DFT results

formula & space group & functional & remark & result \\
\hline
α-P$_4$S$_4$ & - & r2SCAN+D4 & - & magnetic moment per formula unit 0.00 μB \\
CeSn$_3$ & Pm$\bar{3}$m & DFT-LDA & - & total magnetic moment per formula unit 0.00 μB \\
Rh$_3$NiGa$_2$ & P$\bar{3}$m1 & HSE06 hybrid DFT & - & net moment 1.87 μB/formula unit \\
Li$_8$PaO$_6$ & R$\bar{3}$ & r2SCAN+rVV10 & the magnetic order is undecided & total magnetic moment 0.00 μB per formula unit \\
TiNF & I41md & HSE06 hybrid DFT & - & total magnetic moment 0.00 μB/formula unit \\
Fr$_6$Te$_2$S & P$\bar{6}$2m & r2SCAN+rVV10 & - & magnetic moment 0.00 μB/formula unit \\
Ba$_2$NiRuTe$_6$ & P$\bar{1}$ & r2SCAN meta-GGA & - & total magnetic moment 0.00 μB/formula unit \\
BaY$_2$O$_4$ & Pnma & r2SCANh & - & total spin moment 0.00 μB per formula unit \\
Ba$_2$MgNbO$_6$ & Fm$\bar{3}$m & r2SCAN meta-GGA & - & net moment 1.0 μB/formula unit \\
CsAlTaSi$_2$N$_5$ & P3m1 & r2SCAN+rVV10 & - & total moment μ$_{tot}$ 0.00 μB per formula unit \\
TaGeAs & C2/m & r2SCAN meta-GGA & - & net magnetic moment 0.00 μB/formula unit \\
AgScS2 & C2 & r2SCAN meta-GGA & - & magnetic moment per formula unit 0.00 μB \\